Simulation summary

crystal & symmetry & case & functional & result & lab value \\
\hline
TaRbF$_6$ & #225 & - & G0W0+BSE & lowest direct exciton binding energy 4.925 eV; energy of the lowest optically active exciton 7.175 eV; refractive index at λ = 589 nm from the Bethe–Salpeter equation 1.324 & - \\
thortveitite (Sc2Si2O7) & C2/m & - & HSE06+BSE & lowest direct exciton binding energy 1.147 eV; energy of the lowest optically active exciton 5.855 eV; refractive index at λ = 589 nm from the Bethe–Salpeter equation 1.869 & refractive index = 1.756 (thortveitite, single crystal, at 589 nm, least principal value) \\
MgCsI$_3$ & #194 & - & HSE06+BSE & lowest direct exciton binding energy 0.732 eV; refractive index at λ = 589 nm from the Bethe–Salpeter equation 2.086 & - \\
InCs$_2$F$_5$ & #123 & +1.5% equibiaxial strain in (001) & HSE06+BSE & lowest direct exciton binding energy 2.296 eV; energy of the lowest optically active exciton 5.142 eV; refractive index at λ = 589 nm from the Bethe–Salpeter equation 1.528 & - \\
SrCaSc4O8 & F-43m & +1.5% biaxial strain in the (110) plane & HSE06+BSE & lowest direct exciton binding energy 0.739 eV; refractive index at λ = 589 nm from the Bethe–Salpeter equation 2.042 & - \\
GaKF$_3$ & #2 & - & HSE06+BSE & lowest direct exciton binding energy 1.857 eV; energy of the lowest optically active exciton 4.589 eV; refractive index at λ = 589 nm from the Bethe–Salpeter equation 1.630 & - \\
TlScGeF$_6$ & #149 & - & HSE06+BSE & lowest direct exciton binding energy 1.465 eV; energy of the lowest optically active exciton 4.193 eV; refractive index at λ = 589 nm from the Bethe–Salpeter equation 1.824 & - \\
Cs2AlH5 & P4/mmm & - & HSE06+BSE & lowest direct exciton binding energy 0.914 eV; refractive index at λ = 589 nm from the Bethe–Salpeter equation 2.020 & - \\
TlBaO$_6$I & #149 & - & HSE06+BSE & lowest direct exciton binding energy 0.720 eV; refractive index at λ = 589 nm from the Bethe–Salpeter equation 2.006 & - \\
NaHCl2 & Pnnm & +4.5% uniaxial strain along [010] & G0W0+BSE & lowest direct exciton binding energy 1.012 eV; energy of the lowest optically active exciton 7.261 eV; refractive index at λ = 589 nm from the Bethe–Salpeter equation 1.641 & - \\
Hf3ZrO8 & C2/m & - & HSE06+BSE & lowest direct exciton binding energy 0.565 eV; refractive index at λ = 589 nm from the Bethe–Salpeter equation 2.110 & - \\
TiHf$_2$Mg$_3$N$_6$(100) surface & #12 & 6.6 Å slab & HSE06+BSE & lowest direct exciton binding energy 0.705 eV & - \\